{"formula": "B6 Ce2 Ni21", "sg": "Fm-3m, No. 225", "xc": "DFT-r2SCAN", "N_5d(EF) of Ce in states/(eV·Ce atom)": 0.36, "N_4f(EF) of Ce in states/(eV·Ce atom)": 0.53, "N_3d(EF) of Ni in states/(eV·Ni atom)": 0.76, "N_2p(EF) of B in states/(eV·B atom)": 0.33}